Computed values

Within PET-OMAD-S (machine-learned potential), Sn4SSeTe2 in P2/m is found to have a unit cell volume (8 atoms) of 222.9 Å³ and a volume per atom of 27.86 Å³.